Formula	Space group	Case	Theory	Remark	Result	expt.
Hf1 Ru6 Ta5	Cmmm	-	r2SCAN	-	interband ε2 (3 eV) 26; interband ε2 (5 eV) 15	-
Sr2Rh3Sb2	C2/m	-	r2SCAN	-	states at the Fermi level per eV per atom of its element (Sr 4d) 0.26; states at the Fermi level per eV per atom of its element (Rh 4d) 0.72; states at the Fermi level per eV per atom of its element (Sb 5s) 0.025; states at the Fermi level per eV per atom of its element (Sb 5p) 0.40	-
Ca1 Li2 Te4 Th1	P2/m	-	HSE06	-	calculated band gap 1.51 eV	-
Bi1 In1 S2	R-3m	-	r2SCAN+rVV10	-	wavelength (dip in reflectance) 720 nm; reflectance (dip in reflectance) 18 %	-
Fe1 Ga1 Ir1 Ti1	F-43m	-	r2SCAN	-	bulk over shear modulus 1.67; longitudinal sound speed 5.62 km/s; transverse sound speed 3.25 km/s; mean sound speed 3.60 km/s; Debye temperature 453 K; minimum lattice thermal conductivity 1.2 W/(m K)	-
Y8CSe3S4	R-3m	-	r2SCAN	-	bulk modulus 91 GPa	-
Li4 Nb1 O12 Ta3	R3	hole transport	HSE06 + spin-orbit coupling	-	Seebeck coefficient at 600 K (doping 1e+18 per cm³) 829 μV/K; Seebeck coefficient at 600 K (doping 1e+19 per cm³) 631 μV/K; Seebeck coefficient at 600 K (doping 1e+20 per cm³) 433 μV/K; Seebeck coefficient at 600 K (doping 1e+21 per cm³) 244 μV/K	-
Ag2 Sn1 Te4 Zn1	I-4	-	r2SCAN+rVV10	-	electron mass (in the ab plane) 0.091 m_e; electron mass (along c) 0.081 m_e	-
La2IrPt	P21/m	-	r2SCAN	-	permittivity at 633 nm (ε1) 8.9; permittivity at 633 nm (ε2) 25	-
MgAu7Al2	I4/mmm	-	r2SCAN	-	quadrupole coupling size (Al) 2.74 MHz; highest NQR line (Al) 0.823 MHz	-
Br8 Li5 Mo1	Cmmm	-	r2SCAN+U	-	energy above hull 0.0 meV/atom; density 3.85 g/cm³	-
Mn3 Nb1 V2	P4/mmm	-	r2SCAN	-	magnetic moment 0.00 μB/atom	-
SrAuZn	Pnma	-	r2SCAN	-	states at the Fermi level 0.55 per eV per atom	-
Cd1 O4 P1 Rb1	P2_1/m	-	r2SCAN	-	energy above hull 0.0 meV/atom; cohesive energy 4.55 eV/atom; density 4.43 g/cm³	-
amorphous B26Fe64Ta10	-	-	r2SCAN	a learned potential made the glass	harmonic heat capacity (500 K) 0.412 J/(g K); harmonic heat capacity (600 K) 0.420 J/(g K)	-
F4 Pd1 Tl2	C2/m	-	r2SCAN	-	energy above hull 20 meV/atom; cohesive energy 3.41 eV/atom; density 7.37 g/cm³; formation energy with spin-orbit coupling -1.671 eV/atom	-
Cu3 Nb1 O8 Ta1	P1	-	r2SCAN	-	bulk over shear modulus 2.19; longitudinal sound speed 5.46 km/s; transverse sound speed 2.91 km/s; mean sound speed 3.25 km/s; Debye temperature 429 K; minimum lattice thermal conductivity 1.2 W/(m K)	-
Ge1 Sb2 Te4	R3m	-	r2SCAN+rVV10	-	layer thickness between outermost nuclei 11.05 Å; layer strain when freed 0.0 %; layer spacing in the crystal 14.26 Å; shortest contact between layers 4.03 Å	-
Ba1 O4 Tl2	Fd-3m	-	HSE06	-	calculated band gap 1.84 eV	-
Co1 F4 K1	Cmcm	-	r2SCAN+U	-	electrons per atom (filled shells, K 3p) 6.0; band centre from the valence band top (filled shells, K 3p) -9.63 eV; electrons per atom (filled shells, Co 3d) 6.6; band centre from the valence band top (filled shells, Co 3d) -4.21 eV; electrons per atom (filled shells, F 2p) 5.7; band centre from the valence band top (filled shells, F 2p) -1.99 eV	-
O5 S2 Tb2 Ti2	I4/mmm	600 K	r2SCAN	-	frequency below which heat is carried in 100 nm grains (50%) 87 cm-1; frequency below which heat is carried in 100 nm grains (90%) 372 cm-1	-
rock-salt CsF	-	Cs vacancy hopping, 1- charge state	RPA+ on HSE06's orbitals	-	migration barrier (one hop, over the shortest distance, 4.25 Å) 0.72 eV	-
Ba2 P2 S6	P2_1/c	-	HSE06	-	electronic permittivity 4.48; refractive index 2.12; birefringence 0.086; reflectance below the gap 0.129; electronic polarisability 32.7 Å³ per formula unit	-
K3 Nd1 O8 P2	P2_1/m	-	r2SCAN	-	density 3.74 g/cm³; energy above competing phases -46 meV/atom	density = 3.75 g/cm³ (monoclinic, from lattice constants)